Calculated properties

Formula	Space group	Case	Theory	Calculated E<sub>gap</sub> [eV]
Sr<sub>2</sub>CaB<sub>2</sub>O<sub>6</sub>	C2/m	-	hybrid DFT (HSE06)	5.66
BeSe<sub>2</sub>	Pnnm	under 6 GPa pressure	DFT-PBEsol	0.00
Au2(O2)F6	C2221	-	r2SCAN+rVV10	0.72
Nb<sub>3</sub>UMg<sub>2</sub>N<sub>6</sub>	C2/m	-	hybrid DFT (HSE06)	0.00